Computed values

Task: estimate the r²SCAN+rVV10 result for monoclinic TaSb2 (001) on top of orthorhombic Ag2BaSnS4 (010) (remark: this method failed a lab check: work of separation).
Answer: work of separation 1.76 J/m²

Q: What does r²SCAN+rVV10 give for Sn (100)/polar orthorhombic hafnia-type ZrO2 (110) (remark: this method failed a lab check: a work of adhesion's change between two substrates)?
A: The work of separation is 0.80 J/m², the work of adhesion (at most twice the metal's surface energy) is 0.80 J/m² and the contact angle is 70 degrees.